{"compound": "YPt2Si", "space_group": "Pnma", "system": "(010) surface, ending in YSi over Pt", "method": "r2SCAN", "work function [eV]": 3.10}
{"compound": "Sc3PdGe3 (scandium palladium germanide)", "space_group": "C2/m, monoclinic", "system": "(100) face, 9.5 Å thick film", "method": "r2SCAN", "work function [eV]": 3.71}
{"compound": "WMo5Al2 intermetallic", "space_group": "P-4m2, tetragonal", "system": "(001) face, terminated by a half layer of Mo, with Mo2Al beneath", "method": "r2SCAN", "work function [eV]": 4.24}
{"compound": "ZrPdGe", "space_group": "P21/m", "system": "(010) surface, 5.9 Å film", "method": "PBEsol", "work function [eV]": 4.27}
{"compound": "D019 Fe3Ge(10-11) surface", "space_group": "P6_3/mmc, hexagonal", "system": "9.0 Å thick film", "method": "PBEsol", "work function [eV]": 4.37}
{"compound": "NbFe6Ge6 (niobium iron germanide)", "space_group": "P6/mmm, hexagonal", "system": "(0001) face, terminated by 2 Ge, with Ge beneath", "method": "r2SCAN", "work function [eV]": 4.99}
{"compound": "La3Au2As4 (lanthanum gold arsenide)", "system": "thin film exposing the (010) face, slab thickness of about 8 Å, indexed in the ordered cell, As atoms nearest the surface replaced with P", "method": "HSE12+SOC", "remark": "doubtful: this k-mesh is coarse for a metal", "work function [eV]": 3.82}
{"compound": "WIrCo2", "space_group": "Cmcm", "system": "(001) surface, 8.3 Å film", "method": "PBEsol", "work function [eV]": 5.33}
{"compound": "HfZr2C2 (hafnium zirconium carbide)", "space_group": "C2/m, monoclinic", "system": "(10-1) face", "method": "r2SCAN", "work function [eV]": 3.39}
{"compound": "Hf3Re intermetallic", "space_group": "Immm, orthorhombic", "system": "(010) face", "method": "r2SCAN", "work function [eV]": 4.35}
{"compound": "Ca3Au2Bi2", "space_group": "Immm", "system": "(114) surface", "method": "r2SCAN+rVV10", "work function [eV]": 3.82}
{"compound": "Mo2CoB2 (molybdenum cobalt boride)", "space_group": "Immm, orthorhombic", "system": "(013) face, nonmagnetic calculation", "method": "r2SCAN", "work function [eV]": 4.68}
{"compound": "Fe5Ni3", "space_group": "Cmmm", "system": "(110) surface, ending in Ni over Fe", "method": "r2SCAN", "work function [eV]": 4.20}
{"compound": "Zr5AgIn2 intermetallic", "space_group": "I4/mcm, tetragonal", "system": "(110) face", "method": "r2SCAN", "work function [eV]": 3.83}
{"compound": "Zr3InN (zirconium indium nitride)", "space_group": "Cmcm, orthorhombic", "system": "(130) face", "method": "r2SCAN+rVV10", "work function [eV]": 3.81}
{"compound": "Pd2CuAg intermetallic", "space_group": "P4/mmm, tetragonal", "system": "(103) face", "method": "r2SCAN+rVV10", "work function [eV]": 4.92}